Simulation summary

chondrodite (Mg5Si2O8F2) | r2SCAN + SOC | spin-orbit-induced spin splitting in the valence band: 0.00 meV | k-linear spin-splitting coefficient of the valence band: 0.00 eV Å | energy separation of the spin-split conduction bands: 0.00 meV | spin-splitting parameter α of the conduction band: 0.00 eV Å
Ba5Ga6F2 (P-3c1) | r2SCAN + SOC | spin-orbit-induced spin splitting in the valence band: 0.00 meV | k-linear spin-splitting coefficient of the valence band: 0.00 eV Å | energy separation of the spin-split conduction bands: 0.00 meV | spin-splitting parameter α of the conduction band: 0.00 eV Å